| Formula | Symmetry | Theory | Remark | Result |
|---|---|---|---|---|
| Ca$_{2}$EuZn$_{2}$Ga | I4/mmm, #139 | PBEsol | - | volume of the conventional unit cell 570.9 Å³; number of formula units Z 4; volume per atom 23.79 Å³ |
| B1 HfN | - | r²SCAN | - | volume of the conventional unit cell (8 atoms) 92.66 Å³; volume per atom 11.58 Å³ |
| murdochite-type Ni6MnO8 | Fm-3m | r²SCAN+U | - | volume of the conventional unit cell 579.0 Å³; number of atoms in the cell 60 |
| GaBPSb | P3m1, #156 | LAK | - | volume of the conventional unit cell (Z = 1) 80.15 Å³; volume per atom 20.04 Å³ |
| Hg5Se3Te2 | R3m | HSE06 | - | volume of the conventional unit cell (hexagonal axes) 953.6 Å³; number of formula units Z 3 |
| NaAlGe | P4/nmm, #129 | vdW-DF-cx | - | volume of the conventional unit cell 127.9 Å³; number of atoms in the cell 6 |
| Sc2In3YN6 | Cm | PBE | - | volume of the conventional unit cell (24 atoms) 308.3 Å³; volume per atom 12.84 Å³ |
| LiBS$_{2}$ | I$\bar{4}$2d, #122 | HSE06 | - | volume of the conventional unit cell 233.9 Å³; number of atoms in the cell 16 |
| Sc$_{4}$Pd$_{4}$SnPb | P4/m, #83 | PBEsol | - | volume of the conventional unit cell (10 atoms) 187.3 Å³; volume per atom 18.73 Å³ |
| BaCa$_{2}$WO$_{6}$ | R3, #146 | r²SCAN+U | - | volume of the conventional unit cell (hexagonal axes, 30 atoms) 427.2 Å³ |
| ZnHg$_{4}$Te$_{5}$ | R3m, #160 | HSE06 | - | volume of the conventional unit cell (hexagonal axes) 1021 Å³; number of formula units Z 3 |
| GeTi3O8 | P312 | r²SCAN | doubtful: the cells may differ in a second way, such as a distortion that only some of them made, so their differences needn't come from the stated change | volume of the conventional unit cell 547.0 Å³; number of atoms in the cell 24 |